Simulation summary

According to r²SCAN with HSE06 band edges, a Rh self-interstitial in delafossite AgRhO2 (growth conditions most conducive to defect formation) has a formation energy with Fermi level at valence band top (charge +1) of 3.64 eV, a formation energy with Fermi level at valence band top (charge 0) of 4.79 eV and a formation energy with Fermi level at valence band top (charge -1) of 5.97 eV.
According to r²SCAN+rVV10 with HSE06 band edges, Br on the Se site in 3R-gallium selenide (Wyckoff site 3a, (x, y, z) = (0, 0, 0.29), atomic chemical potentials minimizing the defect formation energy) has a formation energy with Fermi level at valence band top (charge +1) of 0.14 eV, a formation energy with Fermi level at valence band top (charge 0) of 1.35 eV and a formation energy with Fermi level at valence band top (charge -1) of 2.63 eV.